NaCl-type gadolinium nitride by optB86b-vdW → unit cell volume (Z = 4) 121.8 Å³